With DFT-r2SCAN, we obtain for InAl2N3 in I-4m2 a unit-cell volume of 143.6 Å³ and a number of formula units Z of 2.

With r²SCAN+rVV10, we obtain for NaCu4Si2 in R-3m a unit-cell volume (hexagonal axes) of 320.0 Å³, a number of formula units Z of 3 and a volume per atom of 15.24 Å³.

With DFT-PBEsol, we obtain for InScAl2N4 in P-42m a unit-cell volume of 99.86 Å³ and a number of formula units Z of 1.

With PET-MAD-S 1.6 (machine-learned potential), we obtain for BaAuZnGa2 in I-4m2 a unit-cell volume (10 atoms) of 223.0 Å³.

With DFT-PBEsol, we obtain for AuCd2AlTe4 in I-42m a unit-cell volume (16 atoms) of 508.5 Å³ and a volume per atom of 31.78 Å³.

With r²SCAN+D4, we obtain for MgLa3Al2 in P-3m1 a unit-cell volume (12 atoms) of 342.0 Å³.

With r²SCAN+rVV10, we obtain for Nd2As3Se in P21/m a unit-cell volume (Z = 2) of 282.5 Å³ and a volume per atom of 23.54 Å³.

Calculations on Na2YAgBr6 in R3 with DFT (LDA) yield a unit-cell volume (hexagonal axes, Z = 3) of 848.9 Å³.

Calculations on MgIn2Se4 in R-3m with DFT-HSE06 yield a unit-cell volume (hexagonal axes) of 607.1 Å³ and a number of atoms in the cell of 21.

Calculations on Bi3SbO2Se4 in Cm with BEEF-vdW yield a unit-cell volume (Z = 2) of 523.4 Å³.

With PET-OMat-S+D3(BJ) (machine-learned potential), we obtain for WMoS2Se2 in Cm a unit-cell volume of 448.1 Å³ and a number of formula units Z of 4.

Calculations on Al3GaPAsSb2 in Amm2 with DFT-PBEsol yield a unit-cell volume of 401.4 Å³ and a number of atoms in the cell of 16.

With rVV10, we obtain for alabandite (MnS) a unit-cell volume of 137.5 Å³ and a number of formula units Z of 4.

With DFT-PBE, we obtain for AuIn in Pm-3m a unit-cell volume (2 atoms) of 42.88 Å³.

With r²SCAN+rVV10, we obtain for SrCr2C2 in I4/mmm a unit-cell volume (10 atoms) of 143.0 Å³ and a volume per atom of 14.30 Å³.

Calculations on Ti16PtSi31 in C2 with DFT-r2SCAN yield a unit-cell volume of 1351 Å³ and a number of atoms in the cell of 96.